Calculated properties

We ran DFT-r2SCAN on MoFe2Pt9 (P4/mmm) and found that its mean atomic volume is 14.9 Å³ per atom. When Ca5MnO6 (C2/m) is calculated with DFT-HSE06, the computed bandgap energy is 4.40 eV. We ran r2SCAN+rVV10 on trigonal RbKZn2AsP (P3m1, #156) and found that its electric field gradient V_zz at P is -2.83 ×10²¹ V/m² and its asymmetry parameter η of the P EFG tensor is 0.00. We ran DFT-r2SCAN on trigonal CsKPbF6 (cesium potassium lead fluoride) (P312, #149) and found that its abs(C_Q) for K is 3.07 MHz, its highest nuclear quadrupole resonance frequency of potassium is 1.53 MHz, its electric field gradient V_zz at Pb is 5.25 ×10²¹ V/m², its asymmetry parameter η of the Pb EFG tensor is 0.00, its electric field gradient V_zz at F is 13.2 ×10²¹ V/m² and its asymmetry parameter η of the F EFG tensor is 0.04. When orthorhombic VPd6Cu5 intermetallic (Cmmm, #65) is calculated with DFT-r2SCAN, the maximum sphere-projected spin moment is 1.38 μ_B. When P63/mmc Ti2AlC(0001) on Pm-3m TlCl(110) is calculated with r2SCAN+rVV10 with HSE06 band edges (remark: this method failed a lab check: a barrier's change between two metals on one substrate), the Schottky barrier height for holes is 1.91 eV. We ran r2SCAN+U on Co10Ge3O16 (R-3m) and found that its Pugh's ductility index (B/G) is 2.32, its longitudinal acoustic velocity is 6.95 km/s, its shear wave velocity is 3.64 km/s, its average acoustic velocity is 4.07 km/s, its Debye temperature (Θ_D) is 558 K and its theoretical minimum κ_L is 1.7 W/mK. When tetragonal LaSc2Al3 intermetallic (P4/mmm, #123) is calculated with DFT-r2SCAN, the ρ × λ (worst axis) is 43.8 ×10⁻¹⁶ Ω m².